{"formula": "CdCa₃O₄", "sg": "Pmmn, no. 59", "case": "temperature: 300", "xc": "PBEsol", "c-axis lattice thermal conductivity at 300 K (BTE, PBEsol) [W/(m K)]": 7.83}